Crystal & Symmetry & Theory & Calculated minimum direct band gap [eV] & Bandgap calculated with spin–orbit coupling (SOC) [eV] \\
\hline
LaMgPH$_{2}$ & P4mm, no. 99 & HSE06 & 1.90 & 1.62 \\